{"compound": "F6GaH6InN2", "space_group": "Cm", "system": "ε_biax = +1% in the (001) plane", "method": "r²SCAN", "longest H–X distance (X = first-shell neighbor) [Å]": 1.028, "strain along the (001) plane normal [%]": -0.835}